DFT results

Within r2SCAN+rVV10 with HSE06 band edges, Al(Ge) in Ba2GeS4 [Pnma] (remark: The perfect crystal gains by a distortion that a defect or a carrier set off in another calculation, so it is probably unstable at 0 K, and these numbers are for the undistorted form) is found to have a zero-phonon line energy E_ZPL for capture of an electron by the defect with charge 0 of 2.44 eV, a structural relaxation energy after a defect of charge 0 captures an electron of 0.70 eV, an avg. phonon energy (e⁻ capture at q = 0) of 29 meV, a lower bound on the Huang–Rhys factor S for electron capture in charge state 0 of 23.7, a classical activation energy for non-radiative electron capture by a centre of charge 0 of 1.08 eV and an emission peak energy for radiative electron capture in charge state 0 of 1.74 eV.

Within r2SCAN with HSE06 band edges, the NiAl/CdZnTe2 (110) contact (remark: this method failed a lab check: a barrier's change between two contacts on one III–V crystal; this method failed a lab check: a barrier's change between two nitrides or other such compounds on Si or Ge) is found to have an n-type SBH of 0.52 eV and a p-type SBH of 0.96 eV.

alpha-In(IO3)3 was studied in DFT (r2SCAN), where its B0 equals 28 GPa.

Within r2SCAN with HSE06 band edges, Sn(Ga) in FeGa3 [P4_2/mnm] (8j position, fractional coordinates 0.34, 0.34, 0.26, at the defect's most favourable allowed chemical potentials) is found to have a formation energy (EF = Eg/2) of 0.43 eV.

Ca3TaN3 [Cmcm] was studied in DFT (PBEsol) (remark: without LO-TO splitting), where its highest-frequency Γ mode without LO–TO splitting equals 798 cm^-1.

Within hybrid DFT (HSE06), V on Al's site in zinc-blende AlAs [F-43m] is found to have a zero-phonon transition energy for hole capture by the q = -1 defect of 1.70 eV, a Franck-Condon shift dFC for capture of a hole by a center of charge -1 of 0.21 eV, a mean phonon energy Eph for capture of a hole by the -1 charge state of 36 meV, a lower limit on the Huang–Rhys factor for hole capture by a center of charge -1 of 5.8, a classical barrier ΔEb for non-radiative hole capture in the -1 charge state of 2.67 eV and a vertical emission energy for radiative hole capture by the -1 state of 1.49 eV.

Within DFT (r2SCAN), Ca2Zn6Sn [P-3m1] is found to have a DOS at the Fermi level (SOC included) of 0.32 per eV per atom.

Within DFT (r2SCAN), Sc3GeSe2 [Immm] is found to have a phonon cutoff energy of 32 meV.

NpH3CPO5 [P-1] was studied in hybrid DFT (HSE06), where its ion-clamped dielectric constant equals 2.66, its optical refractive index equals 1.63, its birefringence δ equals 0.088, its sub-bandgap reflectance equals 0.057 and its electronic polarizability equals 12.2 Å³ per formula unit.

Ti(Pb) in pre-perovskite PbTiO3 [I4/m] was studied in r2SCAN with HSE06 band edges (remark: further charges may be stable), where its zero-phonon transition energy for hole capture by the q = +1 defect equals 2.87 eV, its Franck-Condon shift dFC for capture of a hole by a center of charge +1 equals 0.94 eV, its mean phonon energy Eph for capture of a hole by the +1 charge state equals 76 meV, its lower limit on the Huang–Rhys factor for hole capture by a center of charge +1 equals 12.3, its classical barrier ΔEb for non-radiative hole capture in the +1 charge state equals 1.00 eV and its vertical emission energy for radiative hole capture by the +1 state equals 1.94 eV.

BaLa2WO7 [P2_1/c] was studied in DFT (r2SCAN), where its energy above the convex hull equals 0.0 meV atom⁻¹, its cohesive energy per atom equals 6.71 eV per atom, its theoretical density equals 7.30 g cm⁻³ and its DFT+SOC formation energy equals -3.276 eV per atom.

cubic Ba2BiTaO6 was studied in hybrid DFT (HSE06), where its heat of formation equals -2.56 eV per atom.

ZnAl2SiN4 [I-42m] was studied in optB88-vdW, where its calculated lowest direct band-gap energy E_dir equals 3.733 eV.

Within PET-MAD-S 1.6 (machine-learned potential), ZrTi7C2N2 [Imm2] is found to have a B0 of 188 GPa.

Within DFT (r2SCAN), CsIrO3 [P6_3/mmc] is found to have a heat of formation of -1.18 eV per atom.

Within PBEsol+DMFT at 600 K with a fixed double counting, MnRuSi2 [P2_1] (double counting: fixed, bands: pbesol, kelvin: 600) is found to have a relative DMFT spectral weight of the magnetic ions at the poorer gap edge (taken as 0 for no gap or a gap set by a wide band) of 0.00 %.